Calculations on ordered Ga0.5Al0.5P (R3m) with LAK yield a volume of the conventional unit cell (hexagonal axes, 12 atoms) of 255.6 Å³ and a volume per atom of 21.30 Å³. Calculations on gamma′-AlNi3 with HISS yield a unit cell volume (Z = 1) of 43.99 Å³. With r²SCAN, we obtain for Te4Ti5 (I4/m) a unit cell volume (18 atoms) of 417.1 Å³. Calculations on ordered Mg0.5Cd0.5S0.5Se0.5 (Pmc21) with MACE-MPA-0 (machine-learned potential) yield a volume of the unit cell (8 atoms) of 214.0 Å³. With PET-MAD-S 1.6 (machine-learned potential), we obtain for F9PdPt2 (P321) a volume of the unit cell (12 atoms) of 170.7 Å³. Calculations on CdInBr3 (Pnma) with r²SCAN yield a unit cell volume of 618.7 Å³, a number of atoms in the cell of 20 and a volume per atom of 30.93 Å³. Calculations on AlAsGa6Sb6 (Imm2) with r2SCAN+D3(BJ)-ATM yield a unit cell volume of 772.6 Å³ and a number of formula units Z of 2. Calculations on C2TaW (P-6m2) with PET-MAD-S 1.6 (machine-learned potential) yield a unit cell volume (8 atoms) of 88.11 Å³. With r2SCANh, we obtain for SrIn2O4 (Pnma) a unit cell volume (28 atoms) of 368.8 Å³. Calculations on Li2NaSe9 (Imm2) with HSE yield a conventional cell volume of 585.6 Å³, a number of formula units Z of 2 and a volume per atom of 24.40 Å³. Calculations on AsB2In2P3 (Pm) with HSE yield a volume of the unit cell of 145.4 Å³ and a number of atoms in the cell of 8. Calculations on LiAgAl2Se3Te (P1) with PET-MAD-S 1.6 (machine-learned potential) yield a unit cell volume of 203.3 Å³, a number of formula units Z of 1 and a volume per atom of 25.42 Å³. Calculations on C3H9ISn (P21/m) with rVV10 yield a conventional cell volume (Z = 2) of 369.3 Å³. With Stillinger-Weber (force field), we obtain for Cd3S2Se3TeZn3 (Cm) a volume of the unit cell of 601.0 Å³ and a number of atoms in the cell of 24. With PET-OMAD-S (machine-learned potential), we obtain for GaBP2 (Cm) a unit-cell volume of 246.8 Å³ and a number of atoms in the cell of 16. Calculations on BaPbO3 (Imma) with GGA-PBE yield a unit cell volume of 330.9 Å³ and a number of formula units Z of 4. With GGA-PBEsol, we obtain for ordered Na0.25Li0.75Cl (Pm-3m) a unit-cell volume of 143.7 Å³ and a number of atoms in the cell of 8. Calculations on MgOY3 (Pm-3m) with HSE yield a unit cell volume (5 atoms) of 112.7 Å³. Calculations on CaIn (Pm-3m) with r²SCAN yield a unit cell volume (2 atoms) of 56.58 Å³ and a volume per atom of 28.29 Å³. With r2SCAN+rVV10, we obtain for Al2CdSe4 (Fd-3m) a unit cell volume of 1268 Å³ and a number of formula units Z of 8. Calculations on C12H17ClFNO (P21) with r2SCAN+rVV10 yield a conventional cell volume of 576.2 Å³ and a number of atoms in the cell of 66. With N12, we obtain for HfZrCoSi2 (I-4m2) a cell volume (10 atoms) of 160.8 Å³. Calculations on C11H17CoNO7S2 (C2/c) with r2SCAN+rVV10 yield a volume of the unit cell (156 atoms) of 1530 Å³. With r²SCAN, we obtain for GeMgNa2O4 (I-4) a unit-cell volume (Z = 2) of 209.8 Å³ and a volume per atom of 13.11 Å³.